{"compound": "hafnium vanadium phosphide HfV₂P", "space_group": "Cmcm", "method": "r2SCAN meta-GGA", "average volume per atom [Å³/atom]": 14.8}
{"compound": "F-43m BeS(110) covered by Cmc2₁ WP₂(111)", "method": "r²SCAN+rVV10", "shortest interatomic distance across the interface [Å]": 2.14, "interfacial dipole [eV]": 0.00249}
{"compound": "Sm2Si2O7", "space_group": "P-1", "method": "r2SCAN meta-GGA", "bulk modulus B [GPa]": 92}
{"compound": "Zr3PtAl3", "space_group": "Cmcm", "method": "r2SCAN meta-GGA", "density of states at the Fermi level [per eV per atom]": 0.54}
{"compound": "lanthanum palladium indium phosphide LaPd₅InP₂", "space_group": "P4/mmm", "method": "r2SCAN meta-GGA", "In quadrupolar coupling magnitude [MHz]": 8.79, "highest NQR transition frequency for In [MHz]": 1.46, "electric field gradient V_zz at P [×10²¹ V/m²]": 7.76, "electric field gradient asymmetry η at the phosphorus nucleus": 0.00}
{"compound": "SrAg5Ga2", "space_group": "Immm", "method": "r2SCAN meta-GGA", "electron occupation of the 4d subshell per silver atom": 9.8, "centroid of the occupied Ag 4d PDOS (E_F = 0) [eV]": -4.94, "electron occupation of the 4s subshell per gallium atom": 1.5, "centroid of the occupied Ga 4s PDOS (E_F = 0) [eV]": -6.40, "electron occupation of the 4p subshell per gallium atom": 2.8, "centroid of the occupied Ga 4p PDOS (E_F = 0) [eV]": -2.47}
{"compound": "Au₃Li₃H₄F₂", "space_group": "Cm", "method": "DFT-LDA", "E_form [eV per atom]": -0.91}
{"compound": "Al₂MgCa₂Si₃O₁₂", "space_group": "P-1", "method": "r2SCAN meta-GGA", "d_NN(Si–O) [Å]": 1.59, "d_NN(Al–O) [Å]": 1.73, "d_NN(Mg–O) [Å]": 2.03, "d_NN(Ca–O) [Å]": 2.32}